First-principles data

| Crystal | Space group | System | Theory | Strain-induced change in total energy [meV/atom] | Axial stress under uniaxial loading (tensile positive) [GPa] |
|---|---|---|---|---|---|
| CrMoRu6 | No. 187 | +3% uniaxial strain along [11-20] | MACE-MPA-0 (machine-learned potential) | 15.40 | 11.25 |